| Compound | Symmetry | Method | Energy above hull [meV/atom] | Cohesive energy [eV/atom] | States at Fermi level [per eV per atom] | Unenhanced Sommerfeld coefficient [mJ/(mol K²)] | Density [g/cm³] |
|---|---|---|---|---|---|---|---|
| LaRh2Al5 | Immm | r2SCAN | 40 | 4.93 | 0.42 | 7.84 | 5.45 |
| tetragonal LaInO | P4/nmm, no. 129 | r2SCAN | 29 | 5.34 | 0.48 | 3.39 | 6.25 |